| crystal | space group | method | result |
|---|---|---|---|
| ordered GaP0.25As0.5Sb0.25 | Pmm2 | DFT (PBEsol) | conventional cell volume 186.7 Å³; number of atoms in the cell 8; volume per atom 23.34 Å³ |
| cuprous aluminum tetrachloride (CuAlCl4) | P-42c | r2SCAN meta-GGA | conventional cell volume 295.6 Å³; number of atoms in the cell 12 |
| Ni2MnIn | Fm-3m | DFT (PBE) | conventional cell volume 222.7 Å³; number of formula units Z 4 |
| V9Se8 | P1 | r2SCAN meta-GGA | conventional cell volume 320.6 Å³; number of atoms in the cell 17; volume per atom 18.86 Å³ |
| BaV2As2O11 | R-3m | MACE-MPA-0 (machine-learned potential) | conventional cell volume (hexagonal axes, Z = 3) 725.0 Å³ |
| Ba2CoAuN | P4/mmm | SevenNet-0 (machine-learned potential) | conventional cell volume 123.5 Å³; number of atoms in the cell 5 |
| V2Al3 | C2/m | r2SCAN meta-GGA | conventional cell volume (Z = 2) 143.3 Å³ |
| α-NaVO3 | C2/c | rVV10 | conventional cell volume (Z = 8) 561.6 Å³ |
| YHfONS | P3m1 | r2SCAN meta-GGA | conventional cell volume 76.10 Å³; number of formula units Z 1 |
| Ti3MoN2 | Imm2 | DFT (PBEsol) | conventional cell volume 146.3 Å³; number of atoms in the cell 12 |
| CdSb | Pbca | r2SCAN meta-GGA | conventional cell volume (16 atoms) 471.4 Å³; volume per atom 29.46 Å³ |
| YPdAu4 | R3m | r2SCAN meta-GGA | conventional cell volume (hexagonal axes) 341.1 Å³; number of formula units Z 3 |
| Li4VF7 | F-43m | r2SCAN+U | conventional cell volume 567.8 Å³; number of formula units Z 4; volume per atom 11.83 Å³ |
| PbSnZnSe3 | Imm2 | SevenNet-0 (machine-learned potential) | conventional cell volume (12 atoms) 308.8 Å³ |
| HfSnS2Se2 | Imm2 | r2SCAN meta-GGA | conventional cell volume 606.5 Å³; number of atoms in the cell 24; volume per atom 25.27 Å³ |
| Mg2SbAs3 | Cmc21 | r2SCAN meta-GGA | conventional cell volume 661.9 Å³; number of atoms in the cell 24; volume per atom 27.58 Å³ |
| delafossite palladium cobaltate | - | r2SCAN meta-GGA | conventional cell volume (hexagonal axes, 12 atoms) 122.8 Å³ |
| Ti2MoN3 | P-62m | r2SCAN meta-GGA | conventional cell volume (Z = 1) 58.44 Å³ |
| CuAl2SbSe2 | I-4m2 | DFT (PBEsol) | conventional cell volume (Z = 2) 286.6 Å³ |
| La11Rh4In9 | Cmmm | DFT (PBEsol) | conventional cell volume 1271 Å³; number of atoms in the cell 48; volume per atom 26.48 Å³ |
| BeMnAlBO6 | P21/c | HSE06 hybrid DFT | conventional cell volume (40 atoms) 314.0 Å³ |
| Mg2InSbN4 | Pmn21 | r2SCAN meta-GGA | conventional cell volume 222.7 Å³; number of formula units Z 2 |
| Y2O2BrCl | P4mm | SevenNet-0 (machine-learned potential) | conventional cell volume 135.2 Å³; number of formula units Z 1 |
| HfTiMo2N2 | Imma | r2SCAN+D3(BJ)-ATM | conventional cell volume 298.5 Å³; number of formula units Z 4 |